TlCrP₂Se₇ (C2)
functional: r2SCAN+rVV10
n-type DOS effective mass: 1.1 m₀
effective density of states in the conduction band at 300 K: 2.7e+19 cm^-3
energy offset of the next same-spin conduction band: 0.05 eV
hole effective mass: 2.3 m₀
hole DOS effective mass: 3.5 m₀
300 K effective density of valence-band states N_V: 1.7e+20 cm^-3

Ca(VO)2(PO4)2 (Fdd2), at 300 K
functional: r2SCAN+U
50% thermal conductivity accumulation frequency at 100 nm grain size: 85 cm⁻¹
90% thermal conductivity accumulation frequency at 100 nm grain size: 362 cm⁻¹

Na₄Y₃USe₈ (R3̄m)
functional: r2SCAN+rVV10
magnetization M: 0.00 μB/atom

Cu3Au-type Mn₃Sb
functional: r2SCAN
plasma energy ħω_p: 3.71 eV
root-mean-square Fermi velocity: 3.44 ×10⁵ m/s
resistivity–mean free path product (ρλ): 13.8 ×10⁻¹⁶ Ω m²
spin polarisation of the current: -2 %

BiPO4 (P31m)
functional: r2SCAN
magnetization M: 0.00 μB/atom

Mg₆S₂SeTe₃ (P3m1)
functional: SevenNet-l3i5 (machine-learned potential)
elastic stiffness constant C44: 14.44 GPa
ν_H: 0.319
longitudinal sound speed in the polycrystalline material: 4.380 km s⁻¹
shear sound speed (polycrystalline): 2.257 km s⁻¹
Debye temperature from elastic constants: 244.5 K

CoRh₆Ga₅ (Immm)
functional: r2SCAN
calculated band gap E_g: 0.00 eV

NiAgAl₂ (Fm3̄m)
functional: HSE06
elastic stiffness constant C44: 74.72 GPa
ν_H: 0.354
longitudinal sound speed in the polycrystalline material: 5.433 km s⁻¹
shear sound speed (polycrystalline): 2.580 km s⁻¹
Debye temperature from elastic constants: 359.3 K